{"compound": "W4S5Se3", "space_group": "P3m1", "system": "at 1.5 GPa", "method": "rVV10", "lowest optical phonon at the zone centre (negative if imaginary) [cm⁻¹]": 18.50}